Simulation summary

crystal, space group, theory, DOS(EF) (with SOC) [per eV per atom]
monoclinic Pd3PtSb, "C2/m, monoclinic", r2SCAN meta-GGA, 0.48